Calculated properties

When cubic YZn(110)/tetragonal CrO2(110) is calculated with r2SCAN+rVV10, the work of separation is 4.65 J/m², the shortest distance across is 2.07 Å and the contact potential is -2.32 eV.